[r2SCAN with HSE06 band edges] Ba3ZnPtO6 (R-3c), Pt on Zn's site: unpaired electrons (charge +2) = 0.00, unpaired electrons (charge +1) = 1, unpaired electrons (charge 0) = 0.00, unpaired electrons (charge -2) = 0.00
[r2SCAN with HSE06 band edges] BaSrO2 (R-3m), Li_Sr defect: unpaired electrons (charge +1) = 0.00, unpaired electrons (charge 0) = 1, unpaired electrons (charge -1) = 0.00
[r2SCAN+rVV10 with HSE06 band edges] ZrSnS3 (Pnma), Zr_Sn defect (remark: further charges may be stable): unpaired electrons (charge +2) = 0.00, unpaired electrons (charge +1) = 1
[r2SCAN with HSE06 band edges] trigonal K2GeF6, Ge_i defect: unpaired electrons (charge +4) = 0.00, unpaired electrons (charge +3) = 1, unpaired electrons (charge +2) = 0.00, unpaired electrons (charge 0) = 0.00, unpaired electrons (charge -1) = 1, unpaired electrons (charge -2) = 0.00
[r2SCAN with HSE06 band edges] Sr6ZrO8 (Fm-3m), Nb_Zr defect (remark: further charges may be stable): unpaired electrons (charge +1) = 0.00, unpaired electrons (charge 0) = 1, unpaired electrons (charge -1) = 2
[r2SCAN with HSE06 band edges] Cu2TiTe3 (C2/m), Cu_i defect: unpaired electrons (charge +1) = 0.00, unpaired electrons (charge 0) = 1
[r2SCAN with HSE06 band edges] orthorhombic BiB3O6, Si_B defect, Wyckoff position 4a (0.07, 0.67, 0.55) (remark: further charges may be stable): unpaired electrons (charge +1) = 0.00, unpaired electrons (charge 0) = 1
[r2SCAN with HSE06 band edges] AgCd2AlS4 (I-42m), V_Cd defect: unpaired electrons (charge +2) = 0.00, unpaired electrons (charge 0) = 0.00, unpaired electrons (charge -1) = 1, unpaired electrons (charge -2) = 0.00